At the DFT-PBE level, orthorhombic ordered W0.5Mo0.5N (Pnnm) shows a unit cell volume of 81.24 Å³, a number of atoms in the cell of 8 and a volume per atom of 10.16 Å³.
At the DFT-PBE level, rhombohedral Al2GaLuO6 (R3) shows a unit-cell volume (hexagonal axes, Z = 3) of 308.3 Å³.
At the MACE-MPA-0 (machine-learned potential) level, rhombohedral Al4Pt2W (R-3m) shows a cell volume (hexagonal axes, Z = 3) of 327.5 Å³.
At the DFT-PBEsol level, AlPd6Te (P4/mmm) shows a cell volume of 121.8 Å³ and a number of atoms in the cell of 8.
At the DFT-r2SCAN level, triclinic ordered Ba0.5Ca0.5O2 (P-1) shows a unit-cell volume of 90.54 Å³ and a number of atoms in the cell of 6.
According to DFT-PBEsol, tetragonal Ga4AlLi3La2 (P-4m2) has a unit cell volume (Z = 1) of 196.3 Å³.
At the r²SCAN+D4 level, trigonal Se (P3121) (remark: doubtful: it relaxed to a cell whose proportions differ from the given one's by over 8%) shows a cell volume V (3 atoms) of 82.19 Å³ and a volume per atom of 27.40 Å³.
At the PET-MAD-S 1.6+D3(BJ) (machine-learned potential) level, tetragonal NaH4WNS4 (I-4) shows a volume of the conventional unit cell of 401.9 Å³, a number of formula units Z of 2 and a volume per atom of 18.27 Å³.
At the SevenNet-0+D3(BJ) (machine-learned potential) level, monoclinic Hg5CdSeS5 (Pm) shows a unit cell volume of 317.8 Å³, a number of formula units Z of 1 and a volume per atom of 26.49 Å³.
According to SevenNet-l3i5 (machine-learned potential), orthorhombic GeSnO4 (Cmmm) has a cell volume of 133.8 Å³ and a number of formula units Z of 2.
At the DFT-r2SCAN level, orthorhombic Zr4CoN4 (Cmcm) shows a cell volume V (36 atoms) of 442.1 Å³.
According to DFT-r2SCAN, orthorhombic NaCsC2 (Pmmn) has a unit cell volume of 187.5 Å³, a number of formula units Z of 2 and a volume per atom of 23.44 Å³.
At the DFT (LDA) level, cubic CuMgP (F-43m) shows a unit cell volume of 186.1 Å³ and a number of formula units Z of 4.
According to r²SCAN+SOC, orthorhombic LaGe5 (Immm) has a unit cell volume (12 atoms) of 254.1 Å³.
At the DFT-r2SCAN level, tetragonal Al2InZr (I-4m2) shows a unit cell volume of 151.8 Å³ and a number of formula units Z of 2.
According to PBE+D3, cubic Fe2GeO4 (Fd-3m) (remark: D3 may have made this false) has a conventional cell volume (56 atoms) of 594.2 Å³.
According to DFT (LDA), stishovite (SiO2) (P42/mnm) has a unit cell volume of 45.98 Å³, a number of formula units Z of 2 and a volume per atom of 7.664 Å³.
According to MACE-MPA-0 (machine-learned potential), monoclinic Pt2Ir (C2/m) has a volume of the conventional unit cell of 90.74 Å³ and a number of formula units Z of 2.
At the DFT-PBE level, monoclinic PdFeGeSi (P21) shows a unit cell volume of 107.3 Å³ and a number of formula units Z of 2.
According to PBEsol+SOC, ZrO2 (P42/nmc) has a unit cell volume (6 atoms) of 66.53 Å³.
At the DFT-r2SCAN level, pyrite-type PbO2 (Pa-3) shows a unit cell volume of 154.6 Å³ and a number of atoms in the cell of 12.
According to DFT-HSE06, rhombohedral TlLi2AsBr6 (R-3) has a unit cell volume (hexagonal axes, Z = 3) of 944.9 Å³.
At the PBE+U level, monoclinic V3FeMnO10 (C2/m) shows a volume of the unit cell of 738.6 Å³ and a number of formula units Z of 4.
At the DFT (LDA) level, orthorhombic SnPbMg2S4 (Pmm2) shows a volume of the unit cell (8 atoms) of 166.5 Å³ and a volume per atom of 20.82 Å³.